Simulation summary

MnIr(110)/hexagonal CdS(10-10) junction by r²SCAN+rVV10 (remark: this method failed a lab check: work of separation) -> work of separation 1.76 J/m^2
Sb1 Sn3 Y2 (I4_1/amd) by r2SCAN meta-GGA -> D(E_F) with spin-orbit interaction 0.34 per eV per atom
amorphous C84Si9O7 at 2.307 g/cm³ by r²SCAN+rVV10 (remark: a learned potential made the glass) -> minimum thermal conductivity at 300 K (Cahill-Pohl model) 1.7 W/mK, high-T Cahill-Watson-Pohl minimum thermal conductivity 2.9 W/mK, longitudinal elastic wave speed 10.9 km s⁻¹, transverse sound velocity 6.42 km s⁻¹
GdPdIn (P-62m) by r2SCAN meta-GGA -> local magnetic moment on Gd 7.14 μ_B
MgFeInO4 (Imma) by r²SCAN+U -> one-dimensional r.m.s. amplitude of vibration of magnesium atoms at 0 K 0.050 angstrom, one-dimensional r.m.s. amplitude of vibration of iron atoms at 0 K 0.038 angstrom, one-dimensional r.m.s. amplitude of vibration of indium atoms at 0 K 0.032 angstrom, one-dimensional r.m.s. amplitude of vibration of oxygen atoms at 0 K 0.053 angstrom
In4AlPAs4 (Imm2), at 3 GPa by HSE06 hybrid DFT -> lowest zone-center optical phonon frequency (negative if imaginary) 46.51 1/cm
BaAg2SnTe3S (P1) by r²SCAN+rVV10 and r²SCAN (remark: signs depend on the cell's orientation) -> piezoelectric tensor component e31 -0.03 C/m², piezoelectric tensor component e32 0.09 C/m², piezoelectric tensor component e33 0.17 C/m², piezoelectric tensor component e34 -0.09 C/m², piezoelectric tensor component e35 0.07 C/m², piezoelectric tensor component e36 0.00 C/m²
Ge3 Ru2 (Pbcn), self-trapped hole polaron by r2SCAN meta-GGA (remark: no self-trapped carrier was found) -> self-trapping energy 0.00 eV